| compound | space group | method | unit cell volume [Å³] | number of atoms in the cell |
|---|---|---|---|---|
| Sc | Fm-3m | PET-MAD-S 1.6 (machine-learned potential) | 101.5 | 4 |